Simulation summary

MgCd2S2Se (space group #44) | DFT-LDA | unit cell volume: 289.8 Å³ | number of atoms in the cell: 12 | volume per atom: 24.15 Å³
zinc tin antimonide ZnSnSb2 (space group #122) | PBEsol+D3 | unit cell volume (16 atoms): 496.4 Å³ | volume per atom: 31.03 Å³
intermetallic Ti5TaZn4 (space group #123) | DFT (r2SCAN) | unit cell volume: 159.0 Å³ | number of atoms in the cell: 10 | volume per atom: 15.90 Å³
SbScO3 (space group R3m) | HISS | unit cell volume (hexagonal axes, Z = 3): 219.7 Å³ | volume per atom: 14.64 Å³
tantalum phosphide TaP (space group #43) | DFT (PBE) | unit cell volume: 254.0 Å³ | number of atoms in the cell: 16
intermetallic CaAgLaGa (space group #216) | vdW-DF-C09 | unit cell volume (16 atoms): 398.3 Å³
intermetallic RhCo (space group #99) | PET-OMat-S (machine-learned potential) | unit cell volume: 75.34 Å³ | number of formula units Z: 3
hafnium zirconium nitride HfZr2N (space group #20) | DFT (r2SCAN) | unit cell volume: 288.2 Å³ | number of formula units Z: 4 | volume per atom: 18.01 Å³